1. Li2TcI6 (P-31m): r²SCAN volume of the unit cell 290.7 Å³, number of formula units Z 1, volume per atom 32.30 Å³
2. CuNiRhTi (Pmmm, #47): LDA conventional cell volume 48.36 Å³, number of formula units Z 1, volume per atom 12.09 Å³
3. AgCuPd3Sb (Pm, #6): PBEsol volume of the conventional unit cell 92.14 Å³, number of atoms in the cell 6
4. WTl2O4 (P-1, #2): r2SCAN+rVV10 unit-cell volume 260.0 Å³, number of atoms in the cell 14
5. SrSc4O6 (Cmcm): r²SCAN cell volume V (Z = 4) 530.2 Å³, volume per atom 12.05 Å³
6. VGaO4 (Cmcm, #63): r2SCAN+D3(BJ)-ATM volume of the conventional unit cell 272.6 Å³, number of atoms in the cell 24
7. PdRb2C2 (P-3m1, #164): PBEsol unit cell volume (Z = 1) 129.2 Å³
8. CoVTa (P4/nbm, #125): PBEsol volume of the unit cell (24 atoms) 329.3 Å³